DFT results

* Ni3O4 (Fd-3m): PBE+U cell volume (Z = 8) 533.2 Å³
* intermetallic HfPtMn (I4mm): PBEsol cell volume 97.12 Å³, number of atoms in the cell 6
* Na2MnGe2Se6 (I4/mcm): SCAN cell volume 1165 Å³, number of atoms in the cell 44, volume per atom 26.47 Å³
* iron cobalt nickel boride (Fe$_{3}$CoNi$_{2}$B$_{6}$) (Amm2): PBE cell volume 190.6 Å³, number of formula units Z 2, volume per atom 7.943 Å³
* ordered In$_{0.5}$Al$_{0.5}$S$_{0.5}$Te$_{0.5}$ (Pm): PBEsol cell volume (8 atoms) 204.1 Å³
* intermetallic WNi (R$\bar{3}$m): PBEsol cell volume (hexagonal axes) 79.89 Å³, number of formula units Z 3
* niobium ruthenium nitride (NbRuN) (P4/nmm): MACE-MPA-0 (machine-learned potential) cell volume 72.93 Å³, number of atoms in the cell 6
* ordered Mg$_{0.5}$Hg$_{0.5}$GeAs$_{2}$ (I$\bar{4}$): PBEsol cell volume 397.2 Å³, number of atoms in the cell 16